DFT results

Crystal & Symmetry & Method & Result \\
\hline
AlMnRuZr & F-43m & TM & cell volume V (16 atoms) 239.0 Å³; volume per atom 14.94 Å³ \\
SnTiO$_{4}$ & I-4m2 & LAK & unit-cell volume (12 atoms) 154.7 Å³; volume per atom 12.89 Å³ \\